First-principles data

At the r2SCAN with spin–orbit coupling level, Ir₆MnSc₅ (Immm) shows a magnetic hardness parameter κ of 1.86, a theoretical (BH)_max of 15 kJ/m³ and a spin magnetization of 0.28 T. At the r2SCAN with spin–orbit coupling level, Zn₆Pd₅Mn (Immm) shows a magnetic hardness parameter κ of 1.46, a theoretical (BH)_max of 14 kJ/m³ and a spin magnetization of 0.26 T.